crystal & symmetry & system & theory & remark & result \\
\hline
Sc2S3 & Immm & on the lattice of Sc2Se3 & DFT (LDA) & without LO-TO splitting & ω$_{max}$(Γ) 306 cm^-1 \\
monoclinic O8 Sr1 V2 Zr1 & C2/m & holes & HSE06+SOC & - & thermoelectric power at 600 K and a carrier density of 1e+18 cm⁻³ 726 uV/K; thermoelectric power at 600 K and a carrier density of 1e+19 cm⁻³ 528 uV/K; thermoelectric power at 600 K and a carrier density of 1e+20 cm⁻³ 332 uV/K; thermoelectric power at 600 K and a carrier density of 1e+21 cm⁻³ 155 uV/K \\